Calculated properties

P4_2/mnm GeO2(100) on a Pm-3m SrZrO3(100) substrate by r2SCAN+rVV10 with HSE06 band edges => valence offset (film less substrate) -1.42 eV, conduction offset (film less substrate) -2.52 eV
Au2PdAl in Fmmm by r²SCAN => field gradient Vzz (Pd) 6.61 ×10²¹ V/m², field gradient's asymmetry (Pd) 0.70, quadrupole coupling size (Pd) 106 MHz, highest NQR line (Pd) 29.3 MHz, field gradient Vzz (Al) -1.75 ×10²¹ V/m², field gradient's asymmetry (Al) 0.57
Zr6Bi2P in P-62m by r²SCAN => resistivity rise at 300 K 0.36 % per K, resistivity at 77 K 23 μΩ cm, resistivity of 8nm wire along best of three axes at 300 K 110 μΩ cm, current weighted mean free path at 300 K 2.1 nm, Drude lifetime at 300 K 6.7 fs, electronic thermal conductivity by Wiedemann Franz at 300 K 5.3 W/(m K)
MoF4 in P1 by r2SCAN+U+rVV10 and HSE06 => static dielectric constant 5.8
RhTiF6 in P-1 by r2SCAN+U and HSE06 => electronic permittivity 3.00, ionic permittivity 4.06, refractive index 1.73, birefringence 0.070, reflectance below the gap 0.072, electronic polarisability 10.1 Å³ per formula unit
ScNiSi2 in Cmcm by r²SCAN => interband ε2 (3 eV) 15, interband ε2 (5 eV) 10
TlBe2F5 in C2/c, electrons by r2SCAN with spin–orbit coupling => Seebeck coefficient at 300 K (doping 1e+18 per cm³) -471 μV/K, Seebeck coefficient at 300 K (doping 1e+19 per cm³) -277 μV/K, Seebeck coefficient at 300 K (doping 1e+20 per cm³) -113 μV/K
β-Si3N4, Si-site B paired with Si-site Hf by HSE (remark: some electrons of B_Si–Hf_Si(-2) may be the host's own) => transition level above valence band (-1/-2) 5.16 eV, transition level below conduction band (-1/-2) 0.61 eV